According to r²SCAN+rVV10, rocksalt LaSe [Fm3̄m] has a unit cell volume of 224.8 Å³, a number of formula units Z of 4 and a volume per atom of 28.10 Å³.
According to DFT-PBEsol, hexagonal ZrPtP [P6̄m2] has a unit cell volume (3 atoms) of 49.74 Å³.
According to DFT-PBE, trigonal NiPd [P3̄m1] has a unit cell volume (Z = 2) of 53.53 Å³.
According to DFT (r2SCAN), cubic KCeB₁₂ [Fm3̄m] has a unit cell volume (Z = 4) of 577.4 Å³.
At the DFT (LDA) level, cubic Mn₂O₃ [Ia3̄] shows a unit cell volume (80 atoms) of 775.0 Å³.
According to PET-OMat-S (machine-learned potential), TiCoNiAl [Pmmm] has a unit cell volume (4 atoms) of 50.56 Å³ and a volume per atom of 12.64 Å³.
According to r²SCAN+D3(BJ)-ATM, trigonal B₆Sb₅P [P31m] has a unit cell volume of 199.7 Å³ and a number of formula units Z of 1.
At the DFT (r2SCAN) level, cubic Re₂FeSn [F4̄3m] shows a unit cell volume of 244.2 Å³ and a number of formula units Z of 4.
At the PET-OMat-S (machine-learned potential) level, tetragonal PbHg₂Sn₂S₅ [I4/mmm] (remark: doubtful: the cell's symmetry or starting geometry may have kept it from a lower structure) shows a unit cell volume (20 atoms) of 482.6 Å³.
At the DFT-PBEsol level, trigonal CoNiSn₂ [P3̄m1] shows a unit cell volume (4 atoms) of 66.39 Å³.
According to DFT-PBEsol, C15 HfV₂ [Fd3̄m] has a unit cell volume (Z = 8) of 376.1 Å³.
At the DFT (r2SCAN) level, tetragonal La₄SnS₃ [I4/mmm] shows a unit cell volume (16 atoms) of 452.8 Å³ and a volume per atom of 28.30 Å³.
According to DFT (r2SCAN), orthorhombic MnPd₄Pt [Cmmm] has a unit cell volume of 178.9 Å³, a number of atoms in the cell of 12 and a volume per atom of 14.91 Å³.
According to GFN1-xTB (tight binding), trigonal PbGe₈Si₃ [P3m1] has a unit cell volume (Z = 1) of 300.6 Å³.
According to HSE06+D3(BJ), orthorhombic AlOCl [Pmmn] has a unit cell volume of 86.42 Å³ and a number of formula units Z of 2.
According to r²SCAN+rVV10, orthorhombic CsPbBr₃ has a unit cell volume of 782.8 Å³, a number of atoms in the cell of 20 and a volume per atom of 39.14 Å³.